First-principles data

r2SCAN+rVV10 run on C10H22MgN4O16P4 (space group P-1, #2) finished: enthalpy of formation = -0.96 eV/atom